crystal  space group  case  method  remark  result
Mg₂SbO₂(AsO₄)  Cmcm  -  r2SCAN shifted to the HSE06 gap  -  refractive index in the long-wavelength limit 1.84; optical dielectric constant 3.37; index of refraction at 589 nm 1.87; optical anisotropy Δn in the long-wavelength limit 0.083; birefringence Δn at 589 nm 0.093; Abbe number (ν_d) 34
cubic ScSe (100) on top of rhombohedral CdCN₂ (011̄2)  -  -  r2SCAN+rVV10  -  shortest interatomic distance across the interface 2.15 Å; interface dipole Δ 0.35 eV
NiGaAlO4  Imma  -  DFT (r2SCAN)  -  site magnetic moment (max.) 1.63 μ_B; magnetisation μ_0M 0.00 T; lowest energy among non-FM spin configurations, referenced to FM -11 meV per magnetic atom
BaIrGa  P6₃/mmc  -  DFT (r2SCAN)  -  absorptive part ε_2 of the interband dielectric function averaged from 800 to 2500 nm 27
CdHOBr  P6₃mc  +3% biaxial strain in the (0001) plane  DFT (r2SCAN)  -  unit-cell parameter a 3.880 Å; length of lattice vector c 10.28 Å; volumetric mass density 5.188 g/cm³; average nearest-neighbour interatomic distance 1.769 Å; minimum first-shell distance around Cd 2.336 Å; maximum distance from Cd to its first-shell neighbors 2.336 Å
zircon-type NbBO₄  -  temperature: 300  Boltzmann equation in r2SCAN  -  directionally averaged lattice contribution to the thermal conductivity at 300 K (DFT, r2SCAN) 38.5 W/(m·K); lattice contribution to the thermal conductivity along the least conducting axis at 300 K, calculated by solving the BTE with the r²SCAN functional 34.66 W/(m·K); max-to-min anisotropy ratio of the phonon thermal conductivity at 300 K from r²SCAN BTE calculations 1.33; mean ratio of phonon line width to phonon frequency at 300 K (DFT-BTE, r2SCAN) 0.65 %; proportion of κ_L due to wave-like phonon tunnelling at 300 K (Boltzmann equation, r2SCAN) 1.21 %
NiAs-type nickel selenide  -  -  DFT (PBEsol)  -  θ_D^el 276.2 K
SrMgSi  Pnma  electron trapped by its own lattice distortion  DFT (r2SCAN)  no self-trapped carrier was found  polaron binding energy 0.00 eV
Sr₅B₄TeO₁₄  P4/mnc  -  DFT (r2SCAN)  -  bulk modulus B 86 GPa
Hf₅TiS₆  P6̄2m  -  PET-OMAD-S (machine-learned potential)  without LO-TO splitting  ω_max(Γ) 367 cm-1
Ta₁₂Sn₃Sb  Pmmm  -  DFT (r2SCAN)  -  real dielectric function ε_1(633 nm) 4.6; imaginary part of the dielectric function at 633 nm 27
PdF2-type cobalt(II) fluoride  -  -  r2SCAN+U  -  net spin moment 0.00 Bohr magnetons per atom